Calculated properties

crystal & space group & system & expt. & theory & remark & result \\
\hline
amorphous Si34Se37Te29 & - & - & - & r2SCAN+rVV10 & a learned potential made the glass & dens. 3.76 g/cm^3 \\
monoclinic SnP4O12 & C2/c, #15 & - & - & r2SCAN & - & mass per unit volume 3.27 g/cm^3 \\
rhombohedral Ca2LaN2 & R-3m, #166 & - & - & vdW-DF-cx & - & mass per unit volume 3.79 g/cm^3; decomposition energy ΔEd (compound minus competing phases) 21 meV per atom; D(EF) 0.18 per eV per atom \\
amorphous Fe0.55Co0.32Zr0.13 & - & - & - & r2SCAN & a learned potential made the glass & mass density ρm 7.829 g/cm^3; average coordination number Z 12.6; mean nearest-neighbour bond distance 2.646 Å; formation energy E_f 0.00894 eV/atom \\
tetragonal Mg2VO3 & I4/mmm, #139 & - & - & r2SCAN+U & - & mass per unit volume 4.25 g/cm^3; decomposition energy ΔEd (compound minus competing phases) 14 meV per atom \\
monoclinic Hf27Si5 & P21/m, #11 & spin polarisation off & - & r2SCAN & - & mass per unit volume 12.36 g/cm^3; atomization energy per atom 6.37 eV/atom; D(EF) 0.566 per eV per atom \\
Ga3AlO6 & P-1 & - & - & r2SCAN & - & mass per unit volume 5.42 g/cm^3; decomposition energy ΔEd (compound minus competing phases) 3 meV per atom; atomization energy per atom 5.30 eV/atom \\
amorphous As0.54Se0.34Te0.12 & - & - & - & a learned potential & - & ρ_mass 4.545 g/cm^3; total atom concentration 33.136 atoms/nm³; MCN 2.558 \\
orthorhombic GaTiSbO6 & P21212, #18 & - & - & r2SCAN+rVV10 & - & mass per unit volume 5.84 g/cm^3; decomposition energy ΔEd (compound minus competing phases) -3 meV per atom; atomization energy per atom 5.47 eV/atom \\
tetragonal TaCrC & P4/nmm, #129 & - & - & r2SCAN & - & mass per unit volume 11.28 g/cm^3; decomposition energy ΔEd (compound minus competing phases) 42 meV per atom; atomization energy per atom 6.77 eV/atom; D(EF) 0.33 per eV per atom \\
rhombohedral Sr4YBi2AlO12 & R-3, #148 & - & - & r2SCAN+rVV10 & - & mass per unit volume 6.53 g/cm^3; decomposition energy ΔEd (compound minus competing phases) 33 meV per atom; atomization energy per atom 5.38 eV/atom \\
rhombohedral Ti3C2O2 & R-3m, #166 & - & - & r2SCAN & - & mass per unit volume 4.37 g/cm^3; decomposition energy ΔEd (compound minus competing phases) 138 meV per atom; atomization energy per atom 6.87 eV/atom; D(EF) 0.10 per eV per atom \\
amorphous Si0.74K0.26O1.61 & - & - & - & r2SCAN+rVV10 & a learned potential made the glass & mass density ρm 2.267 g/cm^3; Young's modulus 42.007 GPa; mean coordination of the cations 4.678; mean nearest-neighbour bond distance 2.088 Å; formation energy E_f -2.857 eV/atom \\
ReCo2Si & Fm-3m & - & - & PBEsol & - & mass per unit volume 11.80 g/cm^3; avg. NN distance rNN 2.476 Å; lattice parameter a 5.718 Å; mean Re-site bond distance (CN = 8) 2.476 Å \\
β-BiTaO4 & - & - & BiTaO4 (phase not stated): density 9.149 g/cm³ (from XRD lattice parameters) & r2SCAN & - & mass per unit volume 9.22 g/cm^3; decomposition energy ΔEd (compound minus competing phases) 9 meV per atom; atomization energy per atom 6.02 eV/atom \\
amorphous Te0.53Ge0.29Ga0.18 & - & - & - & r2SCAN+rVV10 & a learned potential made the glass & mass density ρm 5.406 g/cm^3; Young's modulus 30.352 GPa; average coordination number Z 3.123; mean nearest-neighbour bond distance 2.672 Å; formation energy E_f -0.092 eV/atom \\